Simulation summary

r²SCAN run on Ta3B8 in Fmmm finished: density = 9.93 g/cm³, cohesive energy = 7.29 eV/atom, states at Fermi level = 0.17 per eV per atom
r2SCAN+rVV10 run on NiBi4 in P4/nbm finished: density = 11.10 g/cm³, energy above competing phases = 98 meV/atom, cohesive energy = 2.92 eV/atom, states at Fermi level = 0.49 per eV per atom
r²SCAN run on La2IrAgZn4 in Amm2 (remark: elastically unstable) finished: density = 8.69 g/cm³
r²SCAN run on Rb2Bi3 in Immm finished: density = 6.29 g/cm³, energy above competing phases = 39 meV/atom, cohesive energy = 2.04 eV/atom, states at Fermi level = 0.31 per eV per atom
optB86b-vdW run on GeP2 (germanium diphosphide) in P-3m1 finished: density = 4.54 g/cm³, energy above competing phases = 158 meV/atom, states at Fermi level = 0.43 per eV per atom
r²SCAN run on TlZnB5O10 in Ibam finished: density = 4.69 g/cm³, energy above competing phases = 44 meV/atom, cohesive energy = 5.88 eV/atom
r²SCAN run on V4Zn5 in I4/mmm finished: density = 7.11 g/cm³, energy above competing phases = 17 meV/atom, cohesive energy = 2.96 eV/atom, states at Fermi level = 0.55 per eV per atom
r²SCAN run on amorphous Ta80P20 alloy (at.%) (remark: a learned potential made the glass) finished: density = 14.552 g/cm³, mean coordination = 12.233, mean bond length = 2.917 Å, formation energy = -0.288 eV/atom
r2SCAN+rVV10 run on a-As13Sb28Te59 (remark: a learned potential made the glass) finished: density = 5.737 g/cm³, Young's modulus = 21.186 GPa, mean coordination = 2.660, mean bond length = 2.835 Å, formation energy = 0.035 eV/atom
r²SCAN run on post-aragonite calcium carbonate finished: density = 3.16 g/cm³, energy above competing phases = 139 meV/atom, cohesive energy = 5.94 eV/atom [observed: CaCO3 (R-3c): cohesive energy 2849.3 kJ/mol (298.15 K, enthalpy of atomisation at 298 K); CaCO3 (calcite (Iceland spar), R-3c): density 2.7 g/cm³ (290 K)]
r²SCAN run on Na2ScSbTe4 in P2/m finished: density = 4.927 g/cm³, mean distance to the nearest neighbour = 3.047 Å, lattice constant a = 7.547 Å, lattice constant b = 4.319 Å, lattice constant c = 7.876 Å, β of the conventional cell = 108.3 °
r²SCAN run on SrMnN2 in P2_1 finished: density = 5.04 g/cm³, energy above competing phases = 121 meV/atom, cohesive energy = 4.37 eV/atom